Crystal  Space group  Case  Method  Remark  Result  measured
Sr2Cu(PO4)2  C2/m  -  r²SCAN+U  -  formation energy per atom -2.78 eV per atom  -
Au8Ca3Si3  C2/m, No. 12  -  r²SCAN  -  C11 115 GPa; C12 70.5 GPa; C13 58.1 GPa; C22 162 GPa; C23 81.8 GPa; C33 128 GPa  -
GaPtYSc  Amm2, No. 38  -  PET-OMAD-S (machine-learned potential)  -  softest optical mode frequency at q = 0 (negative if unstable) 91.90 1/cm  -
osbornite (titanium(III) nitride)  -  -  HSE06+D3  -  lattice parameter along the a axis 4.160 Å  a = 4.234 Å (rock salt (B1), powder, X-ray diffraction)
Mo(110) on Zr-ended CaZrO3(010) (orthorhombic perovskite structure)  -  -  r²SCAN+rVV10  this method failed a lab check: a work of adhesion's change between two substrates  separation work 1.91 J m⁻²; W_adh (upper limit 2 × metal surface energy) 1.91 J m⁻²; equilibrium contact angle 116 degrees  -
Pa2MnS5  Pbam, No. 55  -  HSE06  -  calculated VBM–CBM gap 0.48 eV  -
BaHI (barium hydride iodide)  P4/nmm, No. 129  holes in the valence band  HSE06 + SOC  -  maximum power factor per unit relaxation time (PF/τ) at 300 K 5.6 ×10¹⁰ W/(m K² s); maximum power factor per unit relaxation time (PF/τ) at 600 K 16 ×10¹⁰ W/(m K² s); maximum power factor per unit relaxation time (PF/τ) at 900 K 27 ×10¹⁰ W/(m K² s)  -
Sn2Cu2La  P4/nmm, No. 129  -  r²SCAN  has imaginary modes  most imaginary phonon frequency -18 1/cm; phonon cutoff frequency 213 1/cm  -
Cu4SrP2  R-3m, No. 166  -  r²SCAN  -  softest optical mode frequency at q = 0 (negative if unstable) 67.97 1/cm  -
AgBS2  I-42d, No. 122  -3% biaxial strain in the (001) plane, other dimensions held  LDA  -  calculated VBM–CBM gap 1.71 eV  -
a-(ZnO)0.838(MgO)0.115(Ga2O3)0.047  -  -  r²SCAN+rVV10  a learned potential made the glass  Cahill minimum lattice thermal conductivity at 300 K 0.97 W/m·K; Cahill minimum lattice thermal conductivity κ_min at high temperature 1.1 W/m·K; P-wave velocity VP 5.30 km/s; S-wave velocity 2.59 km/s  -
NbCuGe  I4/mmm  -  r²SCAN  -  niobium 4d density of states at the Fermi energy per eV per niobium atom 0.47; copper 3d density of states at the Fermi energy per eV per copper atom 0.049; germanium 4s density of states at the Fermi energy per eV per germanium atom 0.014; germanium 4p density of states at the Fermi energy per eV per germanium atom 0.11  -
Bi2Sr3O  Cmcm, No. 63  -  r²SCAN  -  shear elastic modulus 22 GPa; Young modulus 56 GPa  -
LaAsP4  P21/m, No. 11  -  HSE06 + SOC  -  Seebeck coefficient α (undoped, direction of maximum σ, T = 600 K) -124 μV K⁻¹; Seebeck coefficient α (undoped, direction of maximum σ, T = 900 K) -109 μV K⁻¹; Seebeck coefficient α without doping (second most conductive axis, T = 300 K) -695 μV K⁻¹; Seebeck coefficient α without doping (second most conductive axis, T = 600 K) -339 μV K⁻¹; Seebeck coefficient α without doping (second most conductive axis, T = 900 K) -238 μV K⁻¹  -
AgK5O2Te  P4/mmm, No. 123  -  r²SCAN+rVV10 shifted to the HSE06 gap  -  refractive index in the long-wavelength limit 1.81; electronic part of the relative permittivity (εel) 3.27; 589 nm refractive index 1.89; Δn(λ → ∞) 0.097; birefringence at 589 nm 0.125; Abbe number 13  -
Cs2BeSnTe4  Fddd  -  r²SCAN+rVV10  -  calculated smallest direct gap 1.44 eV; calculated band-gap energy (incl. SOC) 1.22 eV  -
Sr3BaO4  Pm-3m, No. 221  -  r²SCAN  -  formation energy per atom -2.88 eV per atom  -
CuBiO2  P2/c, No. 13  -  r²SCAN+U+rVV10  -  D_calc 7.10 g/cm^3; E_hull (compound itself excluded from the hull) 132 meV per atom  -
AgClO4·H2O  Pbca, No. 61  -  r²SCAN+rVV10  -  main component Vzz of the EFG tensor at Ag -7.93 ×10²¹ V/m²; electric field gradient asymmetry η at the silver nucleus 0.30; main component Vzz of the EFG tensor at Cl -0.49 ×10²¹ V/m²; electric field gradient asymmetry η at the chlorine nucleus 0.91; magnitude of the Cl quadrupole coupling constant 0.971 MHz; position of the highest-frequency peak in the chlorine NQR spectrum 0.549 MHz  -
matlockite-type barium chlorofluoride  P4/nmm, No. 129  -  r²SCAN  -  nearest-neighbour bond length d(Ba–F) 2.65 Å; nearest-neighbour bond length d(Ba–Cl) 3.23 Å  -
MgTaN2  R-3m  -  r²SCAN  -  V/N 10.4 Å^3/atom  -
Hf3Pt3Ge2C  I-4m2  -  r²SCAN  -  calculated VBM–CBM gap 0.00 eV  -
Sn2RaCl6  C2/m, No. 12  -  r²SCAN+rVV10  -  hole DOS effective mass 3.3 m0; VB effective density of states at 300 K 1.5e+20 cm⁻³; VB1–VB2 splitting 0.03 eV  -
Fr2GeB4O9  C2  -  HSE06  -  calculated VBM–CBM gap 5.81 eV  -
I4/mmm La2O2Te(103) on Pm-3m BaSnO3(110)  -  -  r²SCAN+rVV10  -  ideal work of separation (W_sep) 1.49 J m⁻²; d_min (film–substrate) 2.10 Å; interface dipole barrier -0.641 eV  -
AlGaAu2O4  P-6m2, No. 187  -  PET-OMAD-S+D3(BJ) (machine-learned potential)  -  C44 36.75 GPa; Poisson's ratio (Voigt–Reuss–Hill average) 0.328; polycrystalline P-wave velocity 5.245 km/s; S-wave velocity of the polycrystalline material 2.654 km/s; θD from elastic constants 395.2 K  -
C8H16Cl2N4O2  P21, No. 4  -  r²SCAN+rVV10  -  VB1–VB2 splitting 0.00 eV  -
K2AgTaS4  Fddd  -  r²SCAN+rVV10 shifted to the HSE06 gap  -  RI at 589 nm (along a) 2.32; refractive index n along [010] at λ = 589 nm 2.24; index of refraction for c-polarized light (589 nm) 2.19  -
Pb2FrCl5  I4/mcm, No. 140  -  r²SCAN+rVV10  -  formation energy relative to the convex hull 0.0 meV per atom; D_calc 5.54 g/cm^3; ΔHf (incl. SOC) -1.613 eV per atom  -
ThSe4Br6  P-1, No. 2  -  r²SCAN+rVV10  -  shortest Se–Se distance 2.32 Å; nearest-neighbour bond length d(Th–Br) 2.81 Å  -
PtNb7  R-3m, No. 166  -  r²SCAN  -  4d-projected electron count per Nb site in the occupied bands 4.2; barycentre of the filled part of the Nb 4d band referenced to the Fermi energy -1.91 eV; 5d-projected electron count per Pt site in the occupied bands 8.7; barycentre of the filled part of the Pt 5d band referenced to the Fermi energy -4.22 eV  -
InHoBa2Se5  Cmc21, No. 36  -  r²SCAN+rVV10  -  C11 90.4 GPa; C12 23.4 GPa; C13 32.5 GPa; C22 55.4 GPa; C23 28.2 GPa; C33 62.3 GPa  -